GeSiO4 (F-43m) was studied in PBE+U, where its unit cell volume equals 461.8 Å³ and its number of formula units Z equals 4.
Within DFT-PBEsol, Sr2ZrRuO6 (I4/m) is found to have a unit-cell volume (20 atoms) of 256.5 Å³.
Hf3TiGe2 (No. 42) was studied in DFT-PBEsol, where its cell volume V equals 434.2 Å³, its number of formula units Z equals 4 and its volume per atom equals 18.09 Å³.
Ni2(BO3)(CO3) (No. 13) was studied in DFT-r2SCAN, where its cell volume equals 171.0 Å³, its number of formula units Z equals 2 and its volume per atom equals 8.550 Å³.
Within r²SCAN+rVV10, Ta2NbBr6Cl (I4/mmm) is found to have a cell volume (Z = 4) of 1108 Å³.
AlB2As2Sb (No. 156) was studied in DFT-HSE06, where its volume of the conventional unit cell equals 108.7 Å³ and its number of formula units Z equals 1.
Mo3B (No. 63) was studied in DFT-r2SCAN, where its volume of the conventional unit cell equals 210.2 Å³ and its number of atoms in the cell equals 16.
PbCl2-type SnCl2 was studied in optB86b-vdW, where its unit-cell volume (Z = 4) equals 310.4 Å³.